DFT results

MgSb2O10P2 in P1 | r2SCAN | elastic stiffness constant C44 38.2 GPa | elastic stiffness constant C55 21.0 GPa | elastic stiffness constant C66 30.3 GPa | elastic stiffness constant C14 16.7 GPa | elastic stiffness constant C15 1.1 GPa | elastic stiffness constant C16 4.9 GPa
AuLaCaTe3 in P2_1/m | r2SCAN+rVV10 | elastic stiffness constant C11 51.8 GPa | elastic stiffness constant C12 25.5 GPa | elastic stiffness constant C13 31.3 GPa | elastic stiffness constant C22 83.2 GPa | elastic stiffness constant C23 24.3 GPa | elastic stiffness constant C33 57.3 GPa
GaIr2CaSi in P4/nmm | PET-MAD-S 1.6 (machine-learned potential) | wavenumber of the lowest-lying optical phonon at the Brillouin zone centre (negative if imaginary) 57.21 cm^-1
GaMgSc in P6_3/mmc | r2SCAN | spectral width of the hyperbolic regime 0.00 eV | average interband ε₂ between 800 and 2500 nm 32
MgBa2F6 in I4/mmm, holes | r2SCAN+SOC (remark: The holes are so heavy that they may hop rather than move in bands, which the calculation assumes) | maximum PF/τ at 300 K 25 ×10¹⁰ W/(m K² s) | maximum PF/τ at 600 K 34 ×10¹⁰ W/(m K² s) | maximum PF/τ at 900 K 35 ×10¹⁰ W/(m K² s)
K2NaAu3C6 in C2/m | r2SCAN | relative permittivity εr (electronic contribution, averaged over directions) 4.137 | n∞ (orientational average) 2.034
YInS2 in C2 | HSE06 | calculated bandgap energy 0.90 eV
Pd4Fe3 in C2/m | r2SCAN | calculated bandgap energy 0.00 eV